Calculated properties

huanzalaite (MgWO₄)
functional: r²SCAN+rVV10
single-crystal elastic constant C33: 305 GPa
single-crystal elastic constant C44: 80.4 GPa
single-crystal elastic constant C66: 48.9 GPa

Co4 Ir2 Ni1 Rh1 (No. 123)
functional: DFT-r2SCAN
shear modulus of elasticity: 104 GPa
Young's modulus of elasticity: 272 GPa
negative ratio of transverse to axial strain: 0.30
density: 13.1 g/cm3
bulk modulus (K): 232 GPa
universal elastic anisotropy index: 1.0